{"formula": "skutterudite RhAs3", "case": "(100) slab, terminated by a half layer of As, with As and Rh beneath", "xc": "r²SCAN", "displacement of surface arsenic atoms away from the middle of the slab [angstrom]": -0.62}
{"formula": "MnFeSiO4", "sg": "Pnma, #62", "xc": "r2SCAN+U", "Weiss temperature [K]": -109}
{"formula": "MgZn2O3", "sg": "Imm2, #44", "xc": "r²SCAN", "remark": "signs depend on the cell's orientation", "r42 [pm/V]": -2.15, "r51 [pm/V]": 2.14, "r23 [pm/V]": -2.14, "r13 [pm/V]": 1.87, "r33 [pm/V]": 0.09}
{"formula": "MoNi4Ru", "sg": "C2/m, #12", "xc": "r²SCAN", "main component Vzz of the EFG tensor at Mo [×10²¹ V/m²]": -0.83, "asymmetry parameter of the electric field gradient at Mo": 0.78, "magnitude of the Mo quadrupole coupling constant [MHz]": 0.443, "highest pure quadrupole resonance frequency of molybdenum [MHz]": 0.122, "main component Vzz of the EFG tensor at Ru [×10²¹ V/m²]": -1.99, "asymmetry parameter of the electric field gradient at Ru": 0.68}
{"formula": "AlSbO4", "sg": "P3121, #152", "case": "keeping the AlAsO4 lattice", "xc": "DD-r2SCANH", "calculated E_gap [eV]": 6.5}
{"formula": "Mg2SiO4", "sg": "P-3m1, #164", "xc": "r²SCAN", "E_f [eV/atom]": -3.0, "measured": "Mg2SiO4 (olivine, Pnma): formation enthalpy -508.2 kcal/mol, or -3.148 eV/atom (298 K)"}
{"formula": "MgP2", "sg": "Pna21, #33", "xc": "MACE-MPA-0 (machine-learned potential)", "wavenumber of the lowest-lying optical phonon at the Brillouin zone centre (negative if imaginary) [cm-1]": 58.09}
{"formula": "In4GeSb2Te", "sg": "I-42m, #121", "xc": "PBEsol", "wavenumber of the lowest-lying optical phonon at the Brillouin zone centre (negative if imaginary) [cm-1]": 36.42}
{"formula": "In7Te10", "sg": "R32, #155", "xc": "r²SCAN", "κph,a (300 K, r2SCAN BTE) [W m⁻¹ K⁻¹]": 0.57, "b-axis lattice thermal conductivity at 300 K from the Boltzmann transport equation with r2SCAN [W m⁻¹ K⁻¹]": 0.57, "lattice thermal conductivity along the c axis at 300 K (BTE, r2SCAN) [W m⁻¹ K⁻¹]": 0.87, "phonon MFP at 50% of cumulative κL at 300 K from the Boltzmann transport equation with r2SCAN [nm]": 78.6, "mean κ_lat at 300 K with no phonon–isotope scattering (r2SCAN phonon BTE) [W m⁻¹ K⁻¹]": 0.67, "fractional four-phonon contribution to the inverse lifetime of heat-carrying phonons at 300 K from Boltzmann transport theory at the r2SCAN level [%]": 22.7}
{"formula": "CuZnGaSe3", "sg": "Cm", "xc": "r²SCAN", "magnitude of the Zn quadrupole coupling constant [MHz]": 4.38, "highest pure quadrupole resonance frequency of zinc [MHz]": 1.17, "main component Vzz of the EFG tensor at Ga [×10²¹ V/m²]": -3.82, "asymmetry parameter of the electric field gradient at Ga": 0.41, "magnitude of the Ga quadrupole coupling constant [MHz]": 15.8, "highest pure quadrupole resonance frequency of gallium [MHz]": 8.11}
{"formula": "Pd3AgCu2Au2", "sg": "R3m", "xc": "SevenNet-0 (machine-learned potential)", "mean atomic volume [Å3/atom]": 16}
{"formula": "Ba2LaBiO6", "sg": "C2/m, #12", "case": "Mg_{La}, under the most favorable growth conditions for the defect", "xc": "r2SCAN with HSE06 band edges", "defect formation energy ΔHD,q (q = +1, EF = EV) [eV]": 0.28, "defect formation energy ΔHD,q (q = -1, EF = EV) [eV]": 2.68}
{"formula": "NbCrB4", "sg": "Immm", "xc": "r²SCAN", "electronic density of states at the Fermi level N(EF) [per eV per atom]": 0.27}
{"formula": "amorphous yttrium-oxygen (40 at.% Y and 60 at.% O)", "case": "N_{i}, site-averaged, EF at the VBM, chemical potential referenced to molecular N2", "xc": "r²SCAN", "remark": "the same calculation in HSE06 failed its lab check; a learned potential made the glass", "formation energy in charge state +1 [eV]": 1.91, "formation energy in charge state 0 [eV]": 3.13, "formation energy in charge state -1 [eV]": 4.74, "formation energy in charge state -2 [eV]": 7.25, "formation energy in charge state -3 [eV]": 9.15}
{"formula": "CaAgSiGe2", "sg": "I4mm, #107", "xc": "r²SCAN", "mean atomic volume [Å3/atom]": 20}
{"formula": "KSb2", "sg": "C2/m, #12", "xc": "r2SCAN + SOC", "remark": "The undoped crystal's own electrons and holes change the coefficient by 10 μV/K or more up to 10¹⁹ per cm³ at 600 K and up to 10²⁰ at 900 K, and the second set's often at heavier doping and lower temperature too. Those values, of which some even have their sign reversed, hang on the gap, and on giving electrons and holes the same relaxation time. r2SCAN usually makes a gap too narrow. HSE06 gives these bands a gap of 0.64 eV", "equilibrium electron-hole pair density of the undoped crystal at 300 K [cm^-3]": 3.3e+15, "equilibrium electron-hole pair density of the undoped crystal at 600 K [cm^-3]": 7.8e+17, "equilibrium electron-hole pair density of the undoped crystal at 900 K [cm^-3]": 7e+18}